Computed values

Formula, Space group, Theory, V/N [Å3/atom]
La2RuOs3, R-3m, GGA-PBEsol, 19